{"compound": "monazite cerium orthophosphate", "method": "optB86b-vdW", "unit-cell volume (Z = 4) [Å³]": 301.2}
{"compound": "KYSe₂", "space_group": "R3̄m, #166", "method": "GGA-PBEsol", "unit-cell volume (hexagonal axes, 12 atoms) [Å³]": 337.8}